According to DFT (r2SCAN), ScTiSi in P-62m, no. 189 has a formation energy relative to the convex hull of 65 meV atom⁻¹, an atomization energy per atom of 5.13 eV/atom, a density of states at the Fermi energy of 0.74 per eV per atom, a band-structure Sommerfeld coefficient γ<sub>band</sub> of 5.25 mJ/(mol K²) and a volumetric mass density of 3.73 g/cm³.
According to DFT (r2SCAN), Pd<sub>3</sub>Te<sub>2</sub>Se<sub>6</sub> in R-3, no. 148 has a formation energy relative to the convex hull of 64 meV atom⁻¹, an atomization energy per atom of 3.12 eV/atom, a density of states at the Fermi energy of 0.58 per eV per atom, a band-structure Sommerfeld coefficient γ<sub>band</sub> of 15.0 mJ/(mol K²), a volumetric mass density of 6.75 g/cm³ and an E<sub>form</sub> (SOC) of -0.202 eV/atom.
According to DFT (r2SCAN), YTa<sub>2</sub>N<sub>4</sub> in Cmcm, no. 63 has a formation energy relative to the convex hull of 0.0 meV atom⁻¹, an atomization energy per atom of 7.17 eV/atom, a density of states at the Fermi energy of 0.16 per eV per atom, a band-structure Sommerfeld coefficient γ<sub>band</sub> of 2.66 mJ/(mol K²), a volumetric mass density of 10.3 g/cm³ and an E<sub>form</sub> (SOC) of -1.563 eV/atom.
According to DFT (r2SCAN), LuPtIn in P-62m, no. 189 has a formation energy relative to the convex hull of 0.0 meV atom⁻¹, an atomization energy per atom of 5.22 eV/atom, a density of states at the Fermi energy of 0.67 per eV per atom, a band-structure Sommerfeld coefficient γ<sub>band</sub> of 4.77 mJ/(mol K²), a volumetric mass density of 12.93 g/cm³ and an E<sub>form</sub> (SOC) of -1.076 eV/atom.
At the DFT (r2SCAN) level, Hf<sub>2</sub>Ni<sub>2</sub>Ag in P4/mbm, no. 127 shows a formation energy relative to the convex hull of 30 meV atom⁻¹, an atomization energy per atom of 5.35 eV/atom, a density of states at the Fermi energy of 0.62 per eV per atom, a band-structure Sommerfeld coefficient γ<sub>band</sub> of 7.30 mJ/(mol K²), a volumetric mass density of 12.05 g/cm³ and an E<sub>form</sub> (SOC) of -0.377 eV/atom.
According to DFT (r2SCAN), In5Ga2Sn5 in C2/m has a formation energy relative to the convex hull of 128 meV atom⁻¹, an atomization energy per atom of 2.70 eV/atom, a density of states at the Fermi energy of 0.46 per eV per atom, a band-structure Sommerfeld coefficient γ<sub>band</sub> of 13.0 mJ/(mol K²), a volumetric mass density of 7.06 g/cm³ and an E<sub>form</sub> (SOC) of 0.130 eV/atom.
At the DFT (r2SCAN) level, YZrNi4Ga2 in P-6m2 shows a formation energy relative to the convex hull of 19 meV atom⁻¹, an atomization energy per atom of 4.83 eV/atom, a density of states at the Fermi energy of 0.68 per eV per atom, a band-structure Sommerfeld coefficient γ<sub>band</sub> of 12.80 mJ/(mol K²) and a volumetric mass density of 7.55 g/cm³.
At the DFT (r2SCAN) level, ZrPt5P in P4/mmm shows a formation energy relative to the convex hull of 2 meV atom⁻¹, an atomization energy per atom of 6.20 eV/atom, a density of states at the Fermi energy of 0.35 per eV per atom, a band-structure Sommerfeld coefficient γ<sub>band</sub> of 5.67 mJ/(mol K²), a volumetric mass density of 16.37 g/cm³ and an E<sub>form</sub> (SOC) of -0.804 eV/atom.
According to DFT (r2SCAN), La<sub>3</sub>Au<sub>4</sub>Al<sub>4</sub> in Immm, no. 71 has a formation energy relative to the convex hull of 9 meV atom⁻¹, an atomization energy per atom of 4.44 eV/atom, a density of states at the Fermi energy of 0.64 per eV per atom, a band-structure Sommerfeld coefficient γ<sub>band</sub> of 16.5 mJ/(mol K²), a volumetric mass density of 8.61 g/cm³ and an E<sub>form</sub> (SOC) of -0.849 eV/atom.
At the DFT (r2SCAN) level, SrY<sub>5</sub> in Cm, no. 8 shows a formation energy relative to the convex hull of 92 meV atom⁻¹, an atomization energy per atom of 3.64 eV/atom, a density of states at the Fermi energy of 0.99 per eV per atom, a band-structure Sommerfeld coefficient γ<sub>band</sub> of 14.04 mJ/(mol K²) and a volumetric mass density of 4.10 g/cm³.
According to DFT (r2SCAN), BaAgIn2 in Cmcm has a formation energy relative to the convex hull of 46 meV atom⁻¹, an atomization energy per atom of 2.87 eV/atom, a density of states at the Fermi energy of 0.47 per eV per atom, a band-structure Sommerfeld coefficient γ<sub>band</sub> of 4.40 mJ/(mol K²) and a volumetric mass density of 6.71 g/cm³.
According to DFT (r2SCAN), MnNi2Pd in P4/mmm has a formation energy relative to the convex hull of 61 meV atom⁻¹, an atomization energy per atom of 4.37 eV/atom, a density of states at the Fermi energy of 0.48 per eV per atom, a band-structure Sommerfeld coefficient γ<sub>band</sub> of 4.52 mJ/(mol K²) and a volumetric mass density of 9.28 g/cm³.
According to DFT (r2SCAN), FePt<sub>3</sub>Cu<sub>2</sub> in Cmmm, no. 65 has a formation energy relative to the convex hull of 14 meV atom⁻¹, an atomization energy per atom of 5.18 eV/atom, a density of states at the Fermi energy of 0.37 per eV per atom, a band-structure Sommerfeld coefficient γ<sub>band</sub> of 5.16 mJ/(mol K²), a volumetric mass density of 15.59 g/cm³ and an E<sub>form</sub> (SOC) of -0.247 eV/atom.
At the DFT (r2SCAN) level, VAu<sub>7</sub> in Fm-3m, no. 225 shows a formation energy relative to the convex hull of 83 meV atom⁻¹, an atomization energy per atom of 3.56 eV/atom, a density of states at the Fermi energy of 0.43 per eV per atom, a band-structure Sommerfeld coefficient γ<sub>band</sub> of 8.16 mJ/(mol K²), a volumetric mass density of 17.1 g/cm³ and an E<sub>form</sub> (SOC) of 0.006 eV/atom.
According to DFT (r2SCAN), Pd<sub>3</sub>Zn in I4/mmm, no. 139 has a formation energy relative to the convex hull of 24 meV atom⁻¹, an atomization energy per atom of 3.78 eV/atom, a density of states at the Fermi energy of 0.56 per eV per atom, a band-structure Sommerfeld coefficient γ<sub>band</sub> of 5.32 mJ/(mol K²) and a volumetric mass density of 10.99 g/cm³.
At the DFT (r2SCAN) level, IrAl3 in P63/mmc shows a formation energy relative to the convex hull of 0.0 meV atom⁻¹, an atomization energy per atom of 5.22 eV/atom, a density of states at the Fermi energy of 0.22 per eV per atom, a band-structure Sommerfeld coefficient γ<sub>band</sub> of 2.08 mJ/(mol K²), a volumetric mass density of 7.42 g/cm³ and an E<sub>form</sub> (SOC) of -0.735 eV/atom.
According to DFT (r2SCAN), HfZr<sub>5</sub>Ru<sub>6</sub> in Immm, no. 71 has a formation energy relative to the convex hull of 1 meV atom⁻¹, an atomization energy per atom of 6.79 eV/atom, a density of states at the Fermi energy of 0.22 per eV per atom, a band-structure Sommerfeld coefficient γ<sub>band</sub> of 6.2 mJ/(mol K²), a volumetric mass density of 9.96 g/cm³ and an E<sub>form</sub> (SOC) of -0.745 eV/atom.
According to DFT (r2SCAN), Mg<sub>2</sub>PdAg in P4/mmm, no. 123 has a formation energy relative to the convex hull of 0.0 meV atom⁻¹, an atomization energy per atom of 3.06 eV/atom, a density of states at the Fermi energy of 0.32 per eV per atom, a band-structure Sommerfeld coefficient γ<sub>band</sub> of 3.04 mJ/(mol K²) and a volumetric mass density of 6.46 g/cm³.
At the DFT (r2SCAN) level, Y4NiRh2 in R-3m shows a formation energy relative to the convex hull of 39 meV atom⁻¹, an atomization energy per atom of 5.19 eV/atom, a density of states at the Fermi energy of 0.47 per eV per atom, a band-structure Sommerfeld coefficient γ<sub>band</sub> of 7.77 mJ/(mol K²) and a volumetric mass density of 6.59 g/cm³.
According to DFT (r2SCAN), Sc<sub>2</sub>RhSi<sub>2</sub> in P4/mbm, no. 127 has a formation energy relative to the convex hull of 20 meV atom⁻¹, an atomization energy per atom of 5.61 eV/atom, a density of states at the Fermi energy of 0.57 per eV per atom, a band-structure Sommerfeld coefficient γ<sub>band</sub> of 6.70 mJ/(mol K²) and a volumetric mass density of 4.99 g/cm³.
According to DFT (r2SCAN), Li<sub>4</sub>Mn<sub>3</sub>TaS<sub>8</sub> in R-3m, no. 166 has a formation energy relative to the convex hull of 35 meV atom⁻¹, an atomization energy per atom of 4.21 eV/atom, a density of states at the Fermi energy of 0.34 per eV per atom, a band-structure Sommerfeld coefficient γ<sub>band</sub> of 13.0 mJ/(mol K²), a volumetric mass density of 3.86 g/cm³ and an E<sub>form</sub> (SOC) of -1.230 eV/atom.
At the DFT (r2SCAN) level, Au<sub>2</sub>PdIn in P4/mmm, no. 123 shows a formation energy relative to the convex hull of 2 meV atom⁻¹, an atomization energy per atom of 3.65 eV/atom, a density of states at the Fermi energy of 0.43 per eV per atom, a band-structure Sommerfeld coefficient γ<sub>band</sub> of 4.08 mJ/(mol K²), a volumetric mass density of 14.63 g/cm³ and an E<sub>form</sub> (SOC) of -0.314 eV/atom.
According to DFT (r2SCAN), NaAuSn in Pnma, no. 62 has a formation energy relative to the convex hull of 0.0 meV atom⁻¹, an atomization energy per atom of 2.97 eV/atom, a density of states at the Fermi energy of 0.23 per eV per atom, a band-structure Sommerfeld coefficient γ<sub>band</sub> of 1.62 mJ/(mol K²), a volumetric mass density of 8.03 g/cm³ and an E<sub>form</sub> (SOC) of -0.393 eV/atom.
According to DFT (r2SCAN), Hf<sub>5</sub>CuPb<sub>3</sub> in P6<sub>3</sub>/mcm, no. 193 has a formation energy relative to the convex hull of 0.0 meV atom⁻¹, an atomization energy per atom of 5.08 eV/atom, a density of states at the Fermi energy of 0.68 per eV per atom, a band-structure Sommerfeld coefficient γ<sub>band</sub> of 14.49 mJ/(mol K²), a volumetric mass density of 13.77 g/cm³ and an E<sub>form</sub> (SOC) of -0.190 eV/atom.